RbLaS2(10-14) [R-3m]/Cu2O(110) [Pn-3m] by r2SCAN+rVV10 -> shortest distance across 2.09 Å, interface dipole -0.763 eV